Calculated properties

tetragonal B5PBi2Sb2 [I-4m2, No. 119] was studied in r2SCAN meta-GGA, where its atomic volume equals 17.6 Å^3/atom.
monoclinic Ba3Si2As4 [C2/c, No. 15] was studied in r2SCAN+rVV10, where its average vibrational frequency of the barium atoms equals 82 cm⁻¹, its average vibrational frequency of the silicon atoms equals 311 cm⁻¹ and its average vibrational frequency of the arsenic atoms equals 141 cm⁻¹.
LiHfIrSn [F-43m] was studied in GGA-PBEsol, where its formation enthalpy equals -0.77 eV/atom.
Within r2SCAN+U, cubic Cs2RbCeCl6 [Fm-3m, No. 225] is found to have a Cs 5p orbital occupancy per atom of 6.0, a DOS-weighted average of E − E_VBM over occupied Cs 5p states of -8.84 eV, a Rb 4p orbital occupancy per atom of 6.0, a DOS-weighted average of E − E_VBM over occupied Rb 4p states of -10.36 eV, a Ce 5d orbital occupancy per atom of 1.6 and a Ce 4f orbital occupancy per atom of 1.2.